DFT results

crystal  space group  method  minimum direct band gap (evGW0) [eV]
HfSn3O8  P2/m  evGW0 from r²SCAN  4.14